Calculations on GdRuSi in P4/nmm, No. 129 with r²SCAN yield a reflectivity (450 nm) of 38 %, a reflectivity (550 nm) of 45 %, a reflectivity (633 nm) of 44 % and a reflectivity (650 nm) of 44 %.
Calculations on TiRh5 in Cmmm with r²SCAN yield a reflectivity (450 nm) of 70 %, a reflectivity (550 nm) of 69 %, a reflectivity (633 nm) of 72 % and a reflectivity (650 nm) of 72 %.
Calculations on Y2RhSn2 in C2/m with r²SCAN yield a reflectivity (450 nm) of 45 %, a reflectivity (550 nm) of 45 %, a reflectivity (633 nm) of 47 % and a reflectivity (650 nm) of 47 %.
Calculations on Ca2AgAu2 in Immm, No. 71 with r²SCAN yield a reflectivity (450 nm) of 52 %, a reflectivity (550 nm) of 63 %, a reflectivity (633 nm) of 69 % and a reflectivity (650 nm) of 70 %.
With r²SCAN, we obtain for VNi5In in P4/mmm, No. 123 a reflectivity (450 nm) of 67 %, a reflectivity (550 nm) of 70 %, a reflectivity (633 nm) of 69 % and a reflectivity (650 nm) of 68 %.
Calculations on YAg5 in C2/m, No. 12 with r²SCAN yield a reflectivity (450 nm) of 46 %, a reflectivity (550 nm) of 61 %, a reflectivity (633 nm) of 66 % and a reflectivity (650 nm) of 66 %.
With r²SCAN, we obtain for MgSn2 in Fddd a reflectivity (450 nm) of 83 %, a reflectivity (550 nm) of 81 %, a reflectivity (633 nm) of 80 % and a reflectivity (650 nm) of 79 %.
With r²SCAN, we obtain for RaGa2 in P6/mmm a reflectivity (450 nm) of 49 %, a reflectivity (550 nm) of 40 %, a reflectivity (633 nm) of 33 % and a reflectivity (650 nm) of 34 %.
With r²SCAN, we obtain for Sc4GeSe3 in I4/mmm, No. 139 a reflectivity (450 nm) of 34 %, a reflectivity (550 nm) of 35 %, a reflectivity (633 nm) of 33 % and a reflectivity (650 nm) of 33 %.
Calculations on Ca2Ir2ZnAl3 in Cm, No. 8 with r²SCAN yield a reflectivity (450 nm) of 46 %, a reflectivity (550 nm) of 53 %, a reflectivity (633 nm) of 58 % and a reflectivity (650 nm) of 58 %.
Calculations on CaNi2Sn2 in C2/m with r²SCAN yield a reflectivity (450 nm) of 38 %, a reflectivity (550 nm) of 44 %, a reflectivity (633 nm) of 54 % and a reflectivity (650 nm) of 57 %.
Calculations on ZrNb2B4 in Immm, No. 71 with r²SCAN yield a reflectivity (450 nm) of 47 %, a reflectivity (550 nm) of 50 %, a reflectivity (633 nm) of 55 % and a reflectivity (650 nm) of 55 %.